carbonyl sulfide (#160) was studied in HSE06+D3, where its calculated lowest direct bandgap equals 6.373 eV and its hole effective mass (harmonic mean over directions) equals 4.129 m0. Within HSE06@PBE, hafnium oxysulfide (#198) (-3% uniaxial deformation along [001]) is found to have a calculated lowest direct bandgap of 4.737 eV. Mg₃ZnSe₃Te (#6) (same cell size and shape as Cd₃ZnSe₃Te) was studied in HISS, where its calculated lowest direct bandgap equals 2.998 eV. Within HLE17, Sr2AlGeP (P21/m) (on the lattice of Ca2AlGeP) is found to have a calculated lowest direct bandgap of 0.241 eV. Within GLLB-SC, CaZn₂PBr₃ (#6) is found to have a calculated lowest direct bandgap of 3.207 eV. MgHgZn₂Se₄ (#115) was studied in TASK, where its calculated lowest direct bandgap equals 1.995 eV. C₄O₂Se₄ (#14) (biaxially strained by -0.75% in the (010) plane) was studied in DD-RSH-CAM, where its calculated lowest direct bandgap equals 4.625 eV. Within r2SCAN+D3(BJ), Bi₄Sb₂Se₃ (#164) is found to have a calculated lowest direct bandgap of 0.685 eV. Ga₇N₃Sb₂As₂ (#1) was studied in DFT (r2SCAN), where its calculated lowest direct bandgap equals 0.490 eV. Within HSE06+D3(BJ), PCl₂Br (#1) (same cell size and shape as AsCl₂Br) is found to have a calculated lowest direct bandgap of 3.750 eV. Within GW (G0W0@HSE06), Ti3PtS8 (R-3m) (+3% biaxial strain in the (0001) plane) is found to have a calculated lowest direct bandgap of 1.348 eV. YScO3 (Pnma) was studied in GW (G0W0@r2SCAN), where its calculated lowest direct bandgap equals 6.863 eV and its median of the energy distribution of optical transitions equals 10.86 eV. Within DFT (r2SCAN), Rb₂Sc₂F₄Br₃Cl (#107) (biaxially strained by -3% in the (001) plane) is found to have a calculated lowest direct bandgap of 4.034 eV. Ga₃In₄BN₈ (#156) was studied in hybrid DFT (HSE06), where its calculated lowest direct bandgap equals 1.239 eV. Within vdW-DF3-opt2, chromium hexafluoride (#148) is found to have a calculated lowest direct bandgap of 1.964 eV. Within hybrid DFT (HSE06), Sn₃Pb₃STe₅ (#8) ((001) plane strained biaxially by -2.4%, remaining dimensions unchanged) is found to have a calculated lowest direct bandgap of 0.607 eV and a mean in-plane stress (negative in compression) of -2.331 GPa. Within GW (G0W0@r2SCAN), KMg₄PAs₂ (#123) (under an applied pressure of 1 GPa) is found to have a calculated lowest direct bandgap of 2.199 eV. indium monoxide (#139) was studied in LDA (VWN), where its calculated lowest direct bandgap equals 0.409 eV. Within DSH, RbCdTlCl₆ (#149) (same cell size and shape as CsCdTlCl₆) is found to have a calculated lowest direct bandgap of 5.848 eV. Within EV93, Cu₂SnS₂Se (#36) (remark: doubtful: the gap is so narrow that the bands may be crossed or inverted) is found to have a calculated lowest direct bandgap of 0.020 eV. the RbLi₂F₃(100) surface (#71) (7.7 Å thin film) was studied in HISS, where its calculated lowest direct bandgap equals 8.551 eV. Within WC, wurtzite cadmium sulfide (#186) is found to have a calculated lowest direct bandgap of 1.077 eV. When it is measured, the band gap is 2.5 eV (298 K). Within SCAN, Al₂In₃Ga₃N₈ (#156) is found to have a calculated lowest direct bandgap of 0.592 eV. CaInAlSe₄ (#82) (biaxially strained by -1% in the (100) plane) was studied in DFT (r2SCAN), where its calculated lowest direct bandgap equals 2.985 eV.